Simulation summary

Crystal, Symmetry, Functional, Result
C10H12O4, P-1, r2SCAN+rVV10, average net Bader charge per C atom 0.38 e; average net Bader charge per H atom 0.08 e; average net Bader charge per O atom -1.19 e
Sc2NiIn2Sn4, Cmmm, DFT-r2SCAN, average net Bader charge per Sc atom 1.43 e; average net Bader charge per Ni atom -0.54 e; average net Bader charge per In atom 0.06 e; average net Bader charge per Sn atom -0.61 e
Cu2(OH)3Cl, P21/m, r2SCAN+U+rVV10, average net Bader charge per Cu atom 1.25 e; average net Bader charge per O atom -1.19 e; average net Bader charge per H atom 0.60 e; average net Bader charge per Cl atom -0.73 e
La3Co2B2N3, "I4/mmm, No. 139", DFT-r2SCAN, average net Bader charge per La atom 1.75 e; average net Bader charge per Co atom -0.16 e; average net Bader charge per B atom 0.42 e; average net Bader charge per N atom -1.92 e
Na2Al2SiS6, "Cc, No. 9", DFT-r2SCAN, average net Bader charge per Na atom 0.87 e; average net Bader charge per Al atom 2.35 e; average net Bader charge per Si atom 2.72 e; average net Bader charge per S atom -1.53 e
Ce3PbSn6, "Cmmm, No. 65", DFT-r2SCAN, average net Bader charge per Ce atom 1.32 e; average net Bader charge per Pb atom -0.37 e; average net Bader charge per Sn atom -0.60 e
Mg2Pd5InSi2, P4/mbm, DFT-r2SCAN, average net Bader charge per Mg atom 1.63 e; average net Bader charge per Pd atom -0.94 e; average net Bader charge per In atom 0.52 e; average net Bader charge per Si atom 0.45 e
La3Pt4Al7, "C2/m, No. 12", DFT-r2SCAN, average net Bader charge per La atom 1.47 e; average net Bader charge per Pt atom -3.13 e; average net Bader charge per Al atom 1.16 e
Hg2ZnSe3, "Cc, No. 9", r2SCAN+rVV10, average net Bader charge per Hg atom 0.43 e; average net Bader charge per Zn atom 0.82 e; average net Bader charge per Se atom -0.56 e
KTl2RhBr6, "P21/c, No. 14", r2SCAN+rVV10, average net Bader charge per K atom 0.84 e; average net Bader charge per Tl atom 0.69 e; average net Bader charge per Rh atom 0.76 e; average net Bader charge per Br atom -0.49 e
Mo3N2, "R-3c, No. 167", DFT-r2SCAN, average net Bader charge per Mo atom 1.01 e; average net Bader charge per N atom -1.51 e
Nb2V3Ru, R-3m, DFT-r2SCAN, average net Bader charge per Nb atom 0.68 e; average net Bader charge per V atom 0.22 e; average net Bader charge per Ru atom -2.02 e
Ac2SbH3, "C2/m, No. 12", DFT-r2SCAN, average net Bader charge per Ac atom 1.88 e; average net Bader charge per Sb atom -1.68 e; average net Bader charge per H atom -0.69 e
C3H5KN4O3S, P21/c, r2SCAN+rVV10, average net Bader charge per K atom 0.89 e; average net Bader charge per C atom 0.42 e; average net Bader charge per O atom -1.43 e; average net Bader charge per N atom -0.46 e; average net Bader charge per H atom 0.12 e; average net Bader charge per S atom 3.39 e
TiP4O12, "C2/c, No. 15", DFT-r2SCAN, average net Bader charge per Ti atom 2.48 e; average net Bader charge per P atom 3.88 e; average net Bader charge per O atom -1.50 e
MnSb2F12, P-1, r2SCAN+U+rVV10, average net Bader charge per Mn atom 1.71 e; average net Bader charge per Sb atom 3.40 e; average net Bader charge per F atom -0.71 e
ScNbGaC, "P-6m2, No. 187", DFT-r2SCAN, average net Bader charge per Sc atom 1.57 e; average net Bader charge per Nb atom 1.35 e; average net Bader charge per Ga atom -0.91 e; average net Bader charge per C atom -2.00 e
Ba4SnP, "P4/mmm, No. 123", DFT-r2SCAN, average net Bader charge per Ba atom 1.12 e; average net Bader charge per Sn atom -2.42 e; average net Bader charge per P atom -2.07 e
La3Ag2, "I4/mmm, No. 139", DFT-r2SCAN, average net Bader charge per La atom 0.93 e; average net Bader charge per Ag atom -1.39 e
La3Au2Sn2, "C2/m, No. 12", DFT-r2SCAN, average net Bader charge per La atom 1.49 e; average net Bader charge per Au atom -1.09 e; average net Bader charge per Sn atom -1.15 e
ScNi6Ga6, "Immm, No. 71", DFT-r2SCAN, average net Bader charge per Sc atom 1.58 e; average net Bader charge per Ni atom -0.38 e; average net Bader charge per Ga atom 0.12 e
C8H16Cu4I4S4, "P4/n, No. 85", r2SCAN+rVV10, average net Bader charge per Cu atom 0.35 e; average net Bader charge per C atom -0.10 e; average net Bader charge per H atom 0.06 e; average net Bader charge per S atom 0.00 e; average net Bader charge per I atom -0.41 e
SrCaLa2Ni, "P4/mmm, No. 123", DFT-r2SCAN, average net Bader charge per Sr atom 0.77 e; average net Bader charge per Ca atom 1.17 e; average net Bader charge per La atom 0.10 e; average net Bader charge per Ni atom -2.13 e
BaIn6, "Cmcm, No. 63", DFT-r2SCAN, average net Bader charge per Ba atom 1.23 e; average net Bader charge per In atom -0.21 e
SnBiP, C2/m, r2SCAN+rVV10, average net Bader charge per Sn atom 0.36 e; average net Bader charge per Bi atom -0.03 e; average net Bader charge per P atom -0.33 e
YSc2InO, P4/mmm, DFT-r2SCAN, average net Bader charge per Y atom 1.39 e; average net Bader charge per Sc atom 1.30 e; average net Bader charge per In atom -2.37 e; average net Bader charge per O atom -1.62 e
Sr3Th3UN8, R-3m, DFT-r2SCAN, average net Bader charge per Sr atom 1.48 e; average net Bader charge per Th atom 2.37 e; average net Bader charge per U atom 2.45 e; average net Bader charge per N atom -1.75 e
BaSc2Pt2, "I4/mmm, No. 139", DFT-r2SCAN, average net Bader charge per Ba atom 1.19 e; average net Bader charge per Sc atom 1.49 e; average net Bader charge per Pt atom -2.08 e
Sc6SiTe3S2, "C2/m, No. 12", DFT-r2SCAN, average net Bader charge per Sc atom 1.58 e; average net Bader charge per Si atom -2.18 e; average net Bader charge per Te atom -1.32 e; average net Bader charge per S atom -1.65 e
Li3Cr2UTe6, C2/m, r2SCAN+rVV10, average net Bader charge per Li atom 0.90 e; average net Bader charge per Cr atom 1.03 e; average net Bader charge per U atom 1.72 e; average net Bader charge per Te atom -1.08 e
Sr2InGa2, "C2/m, No. 12", DFT-r2SCAN, average net Bader charge per Sr atom 1.31 e; average net Bader charge per In atom -0.58 e; average net Bader charge per Ga atom -1.02 e
Sr2Cu3P4, "Ibam, No. 72", DFT-r2SCAN, average net Bader charge per Sr atom 1.43 e; average net Bader charge per Cu atom 0.18 e; average net Bader charge per P atom -0.85 e